With r²SCAN, we obtain for double perovskite LiPr₂OsO₆ a CV at 50 K of 34 J/(mol K), a CV at 100 K of 84 J/(mol K), a CV at 200 K of 159 J/(mol K), a CV at 298 K of 197 J/(mol K), a CV at 600 K of 234 J/(mol K) and a CV at 1000 K of 244 J/(mol K).

With r²SCAN, we obtain for HfNiGe [F4̄3m] a vibrational entropy at 50 K of 6.3 J/(mol K), a vibrational entropy at 100 K of 26.4 J/(mol K), a vibrational entropy at 200 K of 64.5 J/(mol K), a vibrational entropy at 298 K of 91.5 J/(mol K), a vibrational entropy at 600 K of 141.9 J/(mol K) and a vibrational entropy at 1000 K of 179.7 J/(mol K).

With r²SCAN, we obtain for ZrIrCu4 [F-43m] an E_hull of 26 meV per atom, a cohesive energy per atom of 5.03 eV/atom, an electronic density of states at the Fermi level N(EF) of 0.82 per eV per atom, a band-structure Sommerfeld coefficient γ_band of 11.58 mJ/(mol K²), a crystal density of 11.26 g/cc and a DFT+SOC formation energy of -0.296 eV/atom.

With r²SCAN, we obtain for LaGa₂Ge₂ [I4/mmm] an E_hull of 92 meV per atom, a cohesive energy per atom of 3.91 eV/atom, an electronic density of states at the Fermi level N(EF) of 0.38 per eV per atom, a band-structure Sommerfeld coefficient γ_band of 4.40 mJ/(mol K²) and a crystal density of 6.63 g/cc.